DFT results

When In<sub>2</sub>Al<sub>2</sub>NP<sub>3</sub> (P3m1) is calculated with r2SCAN, the lowest ω<sub>opt</sub>(Γ) (< 0 if imaginary) is 61.85 cm⁻¹.
We ran PET-OMat-S (machine-learned potential) on FeV (Pm-3m) (-1% (001) biaxial strain) and found that its lowest ω<sub>opt</sub>(Γ) (< 0 if imaginary) is 206.4 cm⁻¹.
When NiRh<sub>3</sub>Al<sub>8</sub> (Pm-3m) is calculated with r2SCAN, the lowest ω<sub>opt</sub>(Γ) (< 0 if imaginary) is 127.3 cm⁻¹.
When BeZn4S5 (I-4m2) is calculated with BEEF-vdW, the lowest ω<sub>opt</sub>(Γ) (< 0 if imaginary) is 70.44 cm⁻¹.
When PdNiGeSi (Pmc21) is calculated with SevenNet-0 (machine-learned potential) (remark: doubtful: it relaxed to a cell whose proportions differ from the given one's by over 8%), the lowest ω<sub>opt</sub>(Γ) (< 0 if imaginary) is 83.24 cm⁻¹.
When CaZn<sub>2</sub>As<sub>2</sub> (P-3m1) is calculated with PBEsol, the lowest ω<sub>opt</sub>(Γ) (< 0 if imaginary) is 60.95 cm⁻¹, the mean κ<sub>lat</sub> (T = 300 K) is 4.497 W/m-K, the κ<sub>ph</sub>(300 K) perpendicular to the c axis is 5.274 W/m-K, the c-axis lattice thermal conductivity at room temperature is 2.943 W/m-K and the κ<sub>l</sub>,avg (300 K, no isotope scattering) is 4.541 W/m-K.
We ran Stillinger-Weber (force field) on ordered Hg<sub>0.8</sub>Zn<sub>0.2</sub>S (I-4m2) (+1% strain applied along the [100] axis) and found that its lowest ω<sub>opt</sub>(Γ) (< 0 if imaginary) is 34.67 cm⁻¹.
When BSe (P-3m1) is calculated with rev-vdW-DF2, the lowest ω<sub>opt</sub>(Γ) (< 0 if imaginary) is 125.9 cm⁻¹, the mean κ<sub>lat</sub> (T = 300 K) is 68.68 W/m-K, the κ<sub>ph</sub>(300 K) perpendicular to the c axis is 101.1 W/m-K and the κ<sub>l</sub>,avg (300 K, no isotope scattering) is 133.0 W/m-K.